{"compound": "AgIn3P2Se2", "space_group": "P-4m2, no. 115", "system": "substitutional Ni impurity at the In site (NiIn), defect at 1d (0, 0, 0.5), synthesis conditions under which it forms most readily", "method": "r2SCAN+rVV10 with HSE06 band edges", "remark": "further charges may be stable", "formation energy (E_F = E_g/2) [eV]": 2.04}
{"compound": "Ag2P3", "space_group": "C2/m, no. 12", "system": "substitutional S impurity at the P site (SP), lattice site 8j, frac. coords. 0.17 0.38 0.68, grown under conditions where the defect forms most readily", "method": "r2SCAN with HSE06 band edges", "formation energy (E_F = E_g/2) [eV]": 0.93}